MgCd2S3 in Imm2, no. 44, vanadium atom occupying a Mg lattice site by r2SCAN with HSE06 band edges => no-phonon line energy for hole trapping by the defect in charge state 0 2.11 eV, d_FC (hole capture, initial charge state 0) 0.51 eV, average phonon energy for hole capture in charge state 0 34 meV, lower-bound Huang-Rhys factor for capture of a hole by the defect with charge 0 15.1, classical barrier for nonradiative hole capture in charge state 0 1.27 eV, E_em (radiative h⁺ capture, initial charge 0) 1.60 eV
ilmenite-type ZnTiO3 in R-3, interstitial H by HSE => no-phonon line energy for hole trapping by the defect in charge state 0 3.99 eV, d_FC (hole capture, initial charge state 0) 1.06 eV, average phonon energy for hole capture in charge state 0 73 meV, lower-bound Huang-Rhys factor for capture of a hole by the defect with charge 0 14.6, classical barrier for nonradiative hole capture in charge state 0 2.01 eV, E_em (radiative h⁺ capture, initial charge 0) 2.93 eV
Bi2TeO6 in P2_1/c, no. 14, Cl atom occupying an O lattice site (Cl_O), 4e (0.26, 0.78, 0.1) by r2SCAN with HSE06 band edges => no-phonon line energy for hole trapping by the defect in charge state -1 2.79 eV, d_FC (hole capture, initial charge state -1) 1.17 eV, average phonon energy for hole capture in charge state -1 47 meV, lower-bound Huang-Rhys factor for capture of a hole by the defect with charge -1 25.0, classical barrier for nonradiative hole capture in charge state -1 0.56 eV, E_em (radiative h⁺ capture, initial charge -1) 1.62 eV
AlAsO4 in P3121, N on O's site, site 6c at 0.12 0.71 0.79 by r2SCAN with HSE06 band edges => no-phonon line energy for hole trapping by the defect in charge state -1 3.67 eV, d_FC (hole capture, initial charge state -1) 1.20 eV, average phonon energy for hole capture in charge state -1 79 meV, lower-bound Huang-Rhys factor for capture of a hole by the defect with charge -1 15.1, classical barrier for nonradiative hole capture in charge state -1 1.28 eV, E_em (radiative h⁺ capture, initial charge -1) 2.47 eV